According to r2SCAN, AlRuNiCr in #216 has a plasma frequency of 2.07 eV, a rms Fermi velocity of 2.18 ×10⁵ m/s, a resistivity times mean free path of 27.1 ×10⁻¹⁶ Ω m² and a spin polarisation of current of 100 %.